DFT results

[r²SCAN] gold indium telluride Au₅InTe (P4/mmm, no. 123): density of states at the Fermi level with spin-orbit coupling = 0.34 per eV per atom
[r²SCAN] silver neptunium fluoride Ag₃NpF₈ (I4/mmm, no. 139): density of states at the Fermi level with spin-orbit coupling = 0.67 per eV per atom
[r²SCAN] hafnium palladium telluride HfPd₆Te (P4/mmm, no. 123): density of states at the Fermi level with spin-orbit coupling = 0.54 per eV per atom
[r²SCAN] RhTeS₂ (R-3m, no. 166): density of states at the Fermi level with spin-orbit coupling = 0.29 per eV per atom
[r²SCAN] hafnium vanadium silicide Hf₂V₃Si₄ (P2₁/c, no. 14): density of states at the Fermi level with spin-orbit coupling = 0.46 per eV per atom, atomisation energy per atom including spin-orbit effects = 5.75 eV atom⁻¹
[r²SCAN] RhPtAl2 (P4/mmm): density of states at the Fermi level with spin-orbit coupling = 0.40 per eV per atom, atomisation energy per atom including spin-orbit effects = 5.44 eV atom⁻¹
[r²SCAN] Sr₂IO₆ (P4/mnc, no. 128): density of states at the Fermi level with spin-orbit coupling = 0.12 per eV per atom
[r²SCAN+rVV10] Au2AlTe3 (Cc): density of states at the Fermi level with spin-orbit coupling = 0.42 per eV per atom